Computed values

formula; theory; result
G-type lanthanum disilicate; r2SCAN+rVV10; magnetic moment 0.00 μB per atom
P21/m HfS3(001) on Fm-3m PbTe(100); r2SCAN+rVV10; "work of separation 0.33 J/m²; shortest distance across 3.49 Å; interface dipole 0.01 eV"